| crystal | space group | case | functional | S-wave velocity of the polycrystalline material [km s⁻¹] | Debye temperature (elastic) [K] |
|---|---|---|---|---|---|
| AlB4N5 | No. 160 | - | PBEsol | 8.373 | 1456 |
| Sc6HfZr | No. 25 | - | r2SCAN | 2.781 | 319.1 |
| La2SeSHF | No. 156 | (1,1) superlattice | PBEsol | 2.902 | 360.1 |